Calculations on ReB (space group Pnma) with HSE06 yield a unit-cell volume (8 atoms) of 80.94 Å³.

With PBE, we obtain for LaAgV2O6 (space group P4/mmm) a unit-cell volume (Z = 1) of 114.2 Å³.

With PET-MAD-S 1.6 (machine-learned potential), we obtain for orthorhombic CSi5 (space group Amm2, No. 38) a volume of the conventional unit cell of 399.1 Å³, a number of atoms in the cell of 24 and a volume per atom of 16.63 Å³.

With MACE-MPA-0 (machine-learned potential), we obtain for orthorhombic MoTaHf2Ge2 (space group Pmc21, No. 26) a unit cell volume (12 atoms) of 210.7 Å³.

With HSE06, we obtain for triclinic ZnCd2SnSe4 (space group P1, No. 1) a volume of the unit cell of 443.8 Å³ and a number of atoms in the cell of 16.

With PBE, we obtain for hexagonal Mo3BaP3 (space group P63/m, No. 176) a unit-cell volume of 302.8 Å³ and a number of formula units Z of 2.

With PET-OMat-S (machine-learned potential), we obtain for orthorhombic Fe3CdO4 (space group Fmmm, No. 69) (remark: not the ground state) a unit cell volume (Z = 4) of 436.3 Å³ and a volume per atom of 13.64 Å³.

Calculations on RuGe (space group Pm-3m) with SevenNet-l3i5 (machine-learned potential) yield a unit cell volume of 27.95 Å³ and a number of formula units Z of 1.

Calculations on orthorhombic SnZr2HfO8 (space group Amm2, No. 38) with PBEsol yield a unit-cell volume of 267.9 Å³ and a number of formula units Z of 2.

With HSE06, we obtain for orthorhombic Ba4SbAsH2 (space group Imma, No. 74) a volume of the unit cell (32 atoms) of 972.4 Å³.

Calculations on MgCdNF (space group P3m1) with PBE yield a volume of the conventional unit cell (4 atoms) of 64.79 Å³.

With PET-OMat-S (machine-learned potential), we obtain for tetragonal AgPdSrAs2 (space group P4/nmm, No. 129) a cell volume V (Z = 2) of 215.0 Å³.